Calculated properties

compound; symmetry; case; functional; remark; result; measured
Si0.72Ca0.17Y0.11O0.906N0.579 glass; -; -; r2SCAN+rVV10; a learned potential made the glass; density 3.11 g/cm³; -
bilayer with BiTeBr on top of WSe2; -; -; HSE06 with r2SCAN's spin-orbit shift; unreliable, as it has next to no gap; theoretical lower sheet's gap 1.72 eV; -
InPd2Zr2Sb; I-42d, No. 122; -; r²SCAN; -; "largest longitudinal e 0.11 C/m²; largest longitudinal d 0.9 pC/N; largest shear d 1.5 pC/N; size of hydrostatic d 0.0 pC/N; largest longitudinal g 4.0 mV m/N; largest thickness coupling k2 0.0 %"; -
Ga4Cr3; C2/m, No. 12; -; r²SCAN; metallic, and in good metals electrons carry most of the heat; "bulk over shear modulus 1.29; longitudinal sound speed 4.78 km/s; transverse sound speed 2.95 km/s; mean sound speed 3.25 km/s; Debye temperature 388 K; minimum lattice thermal conductivity 0.96 W/(m K)"; -
29Nb2O5·71TeO2 glass; -; -; r2SCAN with HSE06's shift; a learned potential made the glass; "theoretical Tauc gap 3.637 eV; refractive index at 633 nm 2.213"; -
In2Ca5P6; Pbam, No. 55; -; r2SCAN shifted to the HSE06 gap; -; "theoretical onset above band gap 0.65 eV; onset of direct absorption at 10 per μm 2.53 eV; direct absorption at 589 nm 4.8 per μm; efficiency of an ideal solar cell 0.5 μm thick by direct absorption 19.3 %"; -
Zr2PdCu3Al2; P3m1; -; HISS; -; density of states within about 0.2 eV of the Fermi level 0.245 states/eV per atom; -
SnHf4S9Se; P3m1, No. 156; at 2 GPa; r2SCAN+D3(BJ); -; hole mass (harmonic mean over directions) 0.330 m_e; -
Ra2AsI; R-3m, No. 166; -1% uniaxial strain along [11-20]; r2SCAN+D3(BJ); -; volume 45.1 Å³ per atom; -
Hg6MgTe7; R3m, No. 160; -0.8% uniaxial strain along [0001]; r²SCAN; -; lowest optical phonon at the zone centre (negative if imaginary) 12.97 cm⁻¹; -
UNiNaS4; P21/m, No. 11; -; HSE06; -; theoretical band gap 0.00 eV; -
As11Se89 glass; -; -; r2SCAN with HSE06's shift; a learned potential made the glass; refractive index at 1550 nm 2.704; -
BeNa2B2O5; C2/c, No. 15; hydrogen interstitial (H_i); HSE06; -; "transition level above valence band (+1/-1) 4.11 eV; transition level below conduction band (+1/-1) 2.65 eV"; -
HgSn2PbSe4; Cmmm, No. 65; -; HSEsol; -; theoretical band gap 0.00 eV; -
β-RuP4; P-1; Se on P's site, site 2i at 0.18 0.16 0.78, in the growth that favours it most; r2SCAN with HSE06 band edges; further charges may be stable; formation energy with Fermi level in mid gap 0.83 eV; -
Ta2SnTe5Se; Cm, No. 8; -; HSE06; doubtful: it includes the strain energy of another functional's geometry; formation energy -0.38 eV per atom; -
HgBa2F8; Immm, No. 71; -; r²SCAN; -; "field gradient Vzz (Ba) -1.85 ×10²¹ V/m²; quadrupole coupling size (Ba) 10.6 MHz; highest NQR line (Ba) 5.32 MHz"; -
SnBeAsP; I212121, No. 24; carbon atom occupying a phosphorus lattice site (C_P); r2SCAN with HSE06 band edges; -; "transition level above valence band (0/-1) 0.03 eV; transition level below conduction band (0/-1) 1.35 eV"; -
Sc2Pt7Al12; P-6; -; r²SCAN; -; resistivity times mean free path along worst axis 31.0 ×10⁻¹⁶ Ω m²; -
Cr3Zn2O8 (1 0 0); C2/m, No. 12; 4.7 Å film; PBEsol; -; work function 5.00 eV; -
Co4Cu3YO12; Im-3, No. 204; -; r2SCAN+U; without LO-TO splitting; highest zone-center phonon 700 cm⁻¹; -
MnTe; Pnma, No. 62; -; r2SCAN+rVV10; -; "energy above hull 45 meV/atom; cohesive energy 3.51 eV/atom; density 5.09 g/cm³; formation energy with spin-orbit coupling -0.514 eV/atom"; "MnTe (P63/mmc): cohesive energy 585 kJ/mol (heats of formation), formation enthalpy -108.7 kJ/mol (298 K); MnTe (α, NiAs type, P63/mmc): density 6.14 g/cm³ (from older lattice constants, X-ray lattice constants)"
BeSe2O5; P-1, No. 2; -; r2SCAN+rVV10; -; volume 13.6 Å³ per atom; -
Ga3MnTi4; P4/mmm, No. 123; double counting: fixed, bands: r2scan, kelvin: 600; r2SCAN+DMFT at 600 K with a fixed double counting, paramagnetic; -; paramagnet's gap by DMFT 0.0 eV; -